Computed values

1. Ag₂PbCl₄ in C2/m, #12: r²SCAN+rVV10 formation energy -0.95 eV atom⁻¹
2. double perovskite Ca₂LaNbO₆: DFT (r2SCAN) distance between the nearest niobium and oxygen atoms 1.98 angstrom, distance between the nearest calcium and oxygen atoms 2.31 angstrom, distance between the nearest lanthanum and oxygen atoms 2.34 angstrom
3. PtS in P4₂/m, #84, Hᵢ center, in the growth regime where the defect forms most readily: r²SCAN with HSE06 band edges formation energy ΔE_f with the Fermi level at the center of the bandgap 0.68 eV
4. MgCd2HgTe4 in P-42m: DFT (r2SCAN) min. optical phonon freq. at Γ (imag. as negative) 24.77 1/cm
5. RbAg₂ThCl₈ in P1̄, #2: r²SCAN+rVV10 formation energy -1.66 eV atom⁻¹
6. Y₃IrO in Cmcm, #63, (130) surface plane: DFT (r2SCAN) workfunction 3.29 eV
7. InGeIrO6 in P-31c, at 600 K: DFT (r2SCAN) κ_L 5.9 W/(m·K), phonon thermal conductivity of the isotopically pure crystal 5.9 W/(m·K), κ_L at 100 nm grain size 4.3 W/(m·K), lattice thermal diffusivity 1.7 mm²/s, volumetric heat capacity at constant volume 3.41 MJ/(m³ K), heat-capacity-weighted anharmonic phonon linewidth as a percentage of frequency 2.7
8. FrKI2 in R-3m: PET-MAD-S 1.6 (machine-learned potential) (remark: without LO-TO splitting) highest phonon wavenumber at q = 0 (without LO–TO splitting) 100 1/cm
9. Ti2Ir9Zn in P4/mmm: DFT (r2SCAN) Ti 3d PDOS at E_F (states/eV/Ti atom) 0.61, Ir 5d PDOS at E_F (states/eV/Ir atom) 0.95, Zn 3d PDOS at E_F (states/eV/Zn atom) 0.048
10. K₃TiMn₂Sb₃Te in Cm, #8: r²SCAN+rVV10 largest local moment 4.28 μB, saturation magnetisation μ_0M_s 0.00 T, energy change from FM to the most stable non-FM ordering -19 meV per magnetic atom
11. NaSeO2F in P21/m: hybrid DFT (HSE06) calculated direct band gap 5.632 eV
12. YAgCr2O8 in I-4: r²SCAN with spin–orbit coupling (remark: The undoped crystal's own electrons and holes change the coefficient by 10 μV/K or more up to 10¹⁸ per cm³ at 900 K, and the second set's often at heavier doping and lower temperature too. Those values hang on the gap, and on giving electrons and holes the same relaxation time. r2SCAN usually makes a gap too narrow. HSE06 gives these bands a gap of 2.37 eV; The holes are so heavy that they may hop rather than move in bands, which the calculation assumes) intrinsic Seebeck coefficient along the a axis at 900 K -596 uV/K, undoped thermopower at 900 K with ∇T along c -698 uV/K